When Sr3SiCl2 [Immm] is calculated with DFT (LDA), the cell volume V (Z = 2) is 341.2 Å³ and the volume per atom is 28.44 Å³. We ran DFT-PBEsol on HgTe [P6_3mc] and found that its cell volume is 415.5 Å³ and its number of atoms in the cell is 12.